DFT results

According to r2SCAN+SOC, CdZrZn [P4/nmm] has a cell volume V (Z = 2) of 116.5 Å³.